DFT results

strontium lead bromide SrPbBr4 in #2 by r²SCAN+rVV10 => cell volume 394.7 Å³, number of atoms in the cell 12
HfNH in #216 by DFT-HSE06 => cell volume 119.9 Å³, number of atoms in the cell 12, volume per atom 9.990 Å³
NaTaTeO6 in #149 by DFT-HSE06 => cell volume (Z = 1) 124.5 Å³, volume per atom 13.83 Å³
Li2BaSrSb2 in P-3m1 by DFT-r2SCAN => cell volume 180.5 Å³, number of formula units Z 1